First-principles data

At the r²SCAN level, Ni$_{2}$Zn$_{3}$ (space group I4/mmm, #139) shows a total magnetic moment per formula unit of 0.00 μ_B.